Simulation summary

When Cd2GaNO2 (Cmc21) is calculated with r2SCAN, the conventional cell volume (24 atoms) is 348.4 Å³.
We ran r2SCAN on V4Ag11O16 (#2) and found that its conventional cell volume (31 atoms) is 455.4 Å³.
We ran PBEsol on ScTiAl2O6 (R3) and found that its conventional cell volume (hexagonal axes) is 289.2 Å³ and its number of formula units Z is 3.
We ran PET-OMat-S (machine-learned potential) on Nb3Ta2C5 (#12) and found that its conventional cell volume is 227.1 Å³ and its number of formula units Z is 2.
When NbTaTiN3 (#156) is calculated with PET-OMat-S (machine-learned potential), the conventional cell volume (6 atoms) is 63.01 Å³ and the volume per atom is 10.50 Å³.
We ran PBE on HfSi2O6 (C222) and found that its conventional cell volume is 310.7 Å³, its number of atoms in the cell is 18 and its volume per atom is 17.26 Å³.
When Y2TeS2 (#15) is calculated with r2SCAN+rVV10, the conventional cell volume (20 atoms) is 562.6 Å³.
We ran LDA on Nb2YLaO8 (#5) and found that its conventional cell volume is 298.8 Å³ and its number of formula units Z is 2.
When WReTe4 (Pm) is calculated with PBE+D3(BJ), the conventional cell volume is 294.1 Å³, the number of formula units Z is 2 and the volume per atom is 24.51 Å³.
When ordered YSe0.8S0.2 (#166) is calculated with r2SCAN+rVV10, the conventional cell volume (hexagonal axes, 30 atoms) is 692.1 Å³ and the volume per atom is 23.07 Å³.
We ran PET-OMat-S (machine-learned potential) on Au4Ti3 (#139) and found that its conventional cell volume (Z = 2) is 240.0 Å³ and its volume per atom is 17.14 Å³.
We ran PBE on GaTlCs2Br3F3 (#160) and found that its conventional cell volume (hexagonal axes, Z = 3) is 878.1 Å³ and its volume per atom is 29.27 Å³.
We ran MACE-MPA-0 (machine-learned potential) on Ga3Ir (#136) and found that its conventional cell volume (Z = 4) is 288.7 Å³.
We ran r2SCAN on MoAs2P6 (#12) and found that its conventional cell volume is 343.3 Å³, its number of formula units Z is 2 and its volume per atom is 19.07 Å³.
When GaAgTeSe (#33) is calculated with r2SCAN+rVV10, the conventional cell volume is 435.4 Å³ and the number of atoms in the cell is 16.
We ran PBEsol on PdLi (#187) and found that its conventional cell volume is 26.96 Å³ and its number of formula units Z is 1.
We ran HSE06+D3 on V (Im-3m) and found that its conventional cell volume is 24.98 Å³, its number of atoms in the cell is 2 and its volume per atom is 12.49 Å³.
We ran PBEsol on RuC2 (#59) and found that its conventional cell volume (6 atoms) is 55.17 Å³.
When Er2GeSi2 (#71) is calculated with r2SCAN, the conventional cell volume (10 atoms) is 199.9 Å³.
When C5H6Cl3GeN (P21/c) is calculated with r2SCAN+rVV10, the conventional cell volume (Z = 4) is 883.2 Å³.
We ran r2SCAN on BeBa3O4 (#167) and found that its conventional cell volume (hexagonal axes) is 844.8 Å³ and its number of formula units Z is 6.
When AuKPo (#51) is calculated with r2SCAN+rVV10, the conventional cell volume (Z = 2) is 207.2 Å³.
We ran HSE06 on Ru6Ge2Si (#174) and found that its conventional cell volume is 123.7 Å³, its number of formula units Z is 1 and its volume per atom is 13.74 Å³.
When GaInCu2O4 (#10) is calculated with MACE-MPA-0 (machine-learned potential), the conventional cell volume is 103.2 Å³ and the number of formula units Z is 1.